DFT results

Formula; Space group; Theory; Volume [Å³/atom]
Ca3As2; P-3m1, trigonal; r2SCAN+rVV10; 28
MgPb2ZnTe4; Pmm2, orthorhombic; hybrid DFT (HSE06); 39